DFT results

* PtMg2Sr (space group No. 160), (11-20) facet, 11.5-Å-thick slab: optB88-vdW (remark: doubtful: it includes the strain energy of another functional's geometry) surface energy 0.76 J/m2